DFT results

Task: estimate the PET-OMAD-S (machine-learned potential) result for TiRuNiAl intermetallic [P4mm, #99].
Answer: volume of the unit cell 52.43 Å³ and number of formula units Z 1

Q: What does r2SCAN give for α-WO3 [P4/nmm, #129]?
A: The unit-cell volume is 112.1 Å³ and the number of formula units Z is 2.

Task: estimate the r2SCAN+rVV10 result for Ge2 Mo1 P6 [P-1, #2].
Answer: volume of the conventional unit cell (Z = 1) 156.2 Å³

Q: What does PET-OMat-S (machine-learned potential) give for ScVO4 (scandium vanadium oxide) [P2/c, #13]?
A: The unit cell volume (12 atoms) is 130.9 Å³.

Task: estimate the PBEsol result for As3Al5N7P [P3m1].
Answer: conventional cell volume 221.9 Å³ and number of atoms in the cell 16

Task: estimate the PET-MAD-S 1.6 (machine-learned potential) result for GaSb (gallium antimonide) [Cmcm, #63].
Answer: unit-cell volume 560.3 Å³ and number of formula units Z 12

Q: What does HSE03 give for Mg3Ru intermetallic [P63/mmc, #194]?
A: The unit cell volume is 138.8 Å³ and the number of atoms in the cell is 8.

Task: estimate the r2SCAN result for MgCuSi [P4/nmm].
Answer: unit cell volume 94.02 Å³ and number of formula units Z 2

Task: estimate the Tersoff (force field) result for ZnO (zinc oxide).
Answer: volume of the unit cell 47.17 Å³ and number of formula units Z 2

Task: estimate the rev-vdW-DF2 result for Mo2 Se2 Ta1 Te4 [P3m1, #156].
Answer: conventional cell volume (9 atoms) 231.4 Å³

Task: estimate the r2SCAN result for Li3Al2 intermetallic [R-3m, #166].
Answer: volume of the conventional unit cell (hexagonal axes, Z = 3) 242.4 Å³

Q: What does MS1 give for NbRu2Al [Fm-3m]?
A: The unit cell volume is 232.3 Å³ and the number of formula units Z is 4.

Task: estimate the r2SCAN result for CaNi2As2 [P4/nmm].
Answer: conventional cell volume 161.8 Å³ and number of atoms in the cell 10

Q: What does LDA give for HfTiO4 (hafnium titanium oxide) [I41/a, #88]?
A: The volume of the unit cell is 244.1 Å³ and the number of atoms in the cell is 24.

Q: What does PBE+D3(BJ) give for PbSnO2 (lead tin oxide) [P4mm, #99]?
A: The unit cell volume is 74.80 Å³ and the number of atoms in the cell is 4.

Task: estimate the MACE-MPA-0 (machine-learned potential) result for NaLaHf2O6 (sodium lanthanum hafnium oxide) [I-42m, #121].
Answer: unit-cell volume (Z = 2) 269.7 Å³

Task: estimate the r2SCAN result for Co3PdN [Pm-3m].
Answer: conventional cell volume (Z = 1) 54.45 Å³

Q: What does PBEsol give for Zn2SSe [P-4m2]?
A: The volume of the conventional unit cell is 82.75 Å³ and the number of formula units Z is 1.

Task: estimate the PBE result for Ge3 Hf3 N8 [P-6, #174].
Answer: conventional cell volume 209.2 Å³ and number of formula units Z 1

Task: estimate the r2SCAN result for Fr3LaF6 [C2/m].
Answer: volume of the conventional unit cell (20 atoms) 537.2 Å³

Q: What does PBEsol give for Ge3 Si1 V1 W1 [Amm2, #38]?
A: The unit cell volume (Z = 2) is 170.5 Å³.

Task: estimate the HSE06 result for corundum-type Mn2O3.
Answer: cell volume (hexagonal axes) 305.9 Å³, number of atoms in the cell 30 and volume per atom 10.20 Å³

Q: What does r2SCAN give for CeNiPd4As3 (cerium nickel palladium arsenide) [Cmcm, #63]?
A: The unit cell volume (36 atoms) is 626.0 Å³ and the volume per atom is 17.39 Å³.

Q: What does r2SCAN give for B1 Be2 Li1 O4 [Pc, #7]?
A: The volume of the unit cell (Z = 2) is 111.7 Å³.